Simulation summary

Crystal & Space group & Method & Magnetic moment per formula unit [μB] \\
\hline
Sc4Ni2PtAu & R-3m & r²SCAN & 0.00 \\